Q: What does r2SCAN+U give for monoclinic Ac₂CoTiO₆ (#12)?
A: The mass density is 8.50 g cm⁻³ and the energy above the convex hull of competing phases is -56 meV atom⁻¹.

Q: What does PBE give for the (0001) face of hcp Cu (#194) (12.5 Å slab)?
A: The theoretical VBM–CBM gap is 0.00 eV.
In experiments on bulk Cu (Fm-3m), the band gap is 0 eV (a metal, no gap).

Task: estimate the r2SCAN+rVV10 result for KScO2 (P63/mmc).
Answer: heat of formation -3.09 eV/atom

Task: estimate the r2SCAN+rVV10 result for NbTe2 (R-3m).
Answer: maximum on-site magnetic moment 0.11 μB, μ_0M_s 0.02 T, spin polarization ratio at the Fermi energy (absolute value) 1 % and FM stabilisation energy against the most favourable competing order 0.0 meV per magnetic atom

Task: estimate the PET-OMAD-S (machine-learned potential) result for trigonal NbVSi (#156).
Answer: modulus of rigidity (Hill average) 33.00 GPa, Young's modulus E in the Hill approximation 92.34 GPa, elastic constant C11 197.0 GPa, elastic constant C12 104.9 GPa, elastic constant C13 138.5 GPa and elastic constant C33 241.3 GPa

Q: What does r²SCAN give for half-Heusler TiCoSb (P = 8 GPa)?
A: The lowest optical phonon frequency at Γ (imaginary shown as negative) is 255.8 1/cm.

Task: estimate the r²SCAN result for CsTi4Cu2Bi2 (P4/mmm).
Answer: total magnetic moment per atom 0.00 μB per atom

Task: estimate the r2SCAN+U result for rhombohedral FeV₃O₆ (#146).
Answer: mean atomic volume 10.1 Å3/atom

Q: What does PBEsol give for C54 TiSi₂ (#70)?
A: The density of states N(E) averaged over approximately EF ± 0.2 eV is 0.354 states/eV per atom.

Task: estimate the r2SCAN with spin-orbit coupling result for monoclinic TaWS₄ (#6).
Answer: average band spin splitting at the Fermi energy calculated with r2SCAN 195 meV

Task: estimate the HSE06 result for monoclinic RbTlCr₂O₈ (#12).
Answer: theoretical VBM–CBM gap 3.22 eV

Q: What does r²SCAN give for trigonal YAu₃F₆ (#162)?
A: The theoretical VBM–CBM gap is 1.24 eV.

Task: estimate the r2SCAN, of the electrons alone, at long wavelengths result for hexagonal Sc₂O₂Se (#194).
Answer: refractive index (RI) 2.540 and birefringence Δn 0.010

Task: estimate the r2SCAN+rVV10 result for trigonal Cs₃As₅O₉ (#157).
Answer: mass density 4.12 g cm⁻³, energy above the convex hull of competing phases -12 meV atom⁻¹ and atomisation energy per atom 4.12 eV/atom

Task: estimate the PBEsol result for monoclinic NaCuH₂Se₂ (#5).
Answer: mass density 3.285 g cm⁻³, mean NN distance 1.861 Å, lattice parameter along the a axis 9.430 Å, lattice constant b 6.626 Å, c-axis lattice parameter 4.542 Å and interaxial angle β in the conventional cell 118.6 °

Q: What does r²SCAN give for orthorhombic CrB₃C (#31)?
A: The heat of formation is 0.08 eV/atom.

Task: estimate the r2SCAN+rVV10 result for triclinic Ba₂Si₅Se₁₂ (#1).
Answer: total magnetic moment per atom 0.00 μB per atom

Q: What does r²SCAN give for La2InSn2 (P4/mbm)?
A: The total magnetic moment per atom is 0.00 μB per atom.

Q: What does r²SCAN give for SrPd2Hg (R-3m)?
A: The shear modulus is 31 GPa and the Young's modulus E is 82 GPa.

Task: estimate the PBEsol result for PdTe2 (P-3m1) (-2.4% biaxial strain in the (0001) plane).
Answer: ab-plane ρ × λ 12.03 10⁻¹⁶ Ω m², ρ0 × λ (∥ c) 12.35 10⁻¹⁶ Ω m², strain energy Es 10.59 meV atom⁻¹ and mean in-plane stress (negative in compression) -2.995 GPa

Q: What does PBE0@PBE give for trigonal ordered Cd₀.₅Hg₀.₂₅Zn₀.₂₅S (#156) (P3m1 chemical order, 20% hetero-pairs)?
A: The theoretical VBM–CBM gap is 2.31 eV.

Task: estimate the PBEsol result for Nb₂CS MAX phase.
Answer: heat of formation -0.94 eV/atom

Task: estimate the PBEsol result for Ta2Si (I4/mcm) (at 4 GPa).
Answer: e-ph resistivity at room temperature (I ∥ ab) 43.47 μΩ-cm, phonon contribution to the c-axis resistivity at room temperature 26.00 μΩ-cm, EPC constant λ 0.357 and electron mean free path at room temperature 5.516 nm
In experiments on Ta2Si (C16, I4/mcm) at ambient pressure, the resistivity is 124 μΩ cm. In experiments on Ta2Si (I4/mcm) at ambient pressure, the resistivity is 124 μΩ cm (293 K).

Q: What does r²SCAN give for cubic K₂CuFeF₆ (#225)?
A: The maximum on-site magnetic moment is 3.87 μB.

Task: estimate the r²SCAN result for rhombohedral LiMgH₃ (#148).
Answer: mean atomic volume 9.6 Å3/atom

Task: estimate the r²SCAN result for SrPt3Si (P4mm).
Answer: mean atomic volume 18.8 Å3/atom

Q: What does HSE06 give for TiPtSi (F-43m)?
A: The theoretical VBM–CBM gap is 1.73 eV.

Q: What does r²SCAN give for orthorhombic Zn₂VN₃ (#36) (temperature: 300, grain: 20)?
A: The lattice thermal conductivity along the most conductive direction at room temperature (BTE, r2SCAN) is 26.96 W m⁻¹ K⁻¹, the directionally averaged lattice thermal conductivity κl at room temperature for a monoisotopic composition (Peierls–Boltzmann equation, r2SCAN) is 26.80 W m⁻¹ K⁻¹, the four-phonon scattering rate of heat-carrying phonons normalized to their total rate at room temperature (Boltzmann equation, r2SCAN functional) is 6 % and the phonon mean-free-path at a normalised accumulated thermal conductivity of 0.5 at room temperature (Peierls–Boltzmann equation, r²SCAN) is 255.9 nm.

Task: estimate the r2SCAN+U result for rhombohedral InVO₃ (#161).
Answer: mean atomic volume 11.3 Å3/atom

Task: estimate the r²SCAN result for monoclinic CoNiAlSi (#4).
Answer: mass density 6.40 g cm⁻³, energy above the convex hull of competing phases 32 meV atom⁻¹, atomisation energy per atom 4.95 eV/atom and total DOS at the Fermi energy 0.19 per eV per atom

Q: What does r²SCAN give for monoclinic LaSBr (#14)?
A: The K0 is 37 GPa.

Task: estimate the optB86b-vdW result for TeSe (P2).
Answer: total magnetic moment per atom 0.00 μB per atom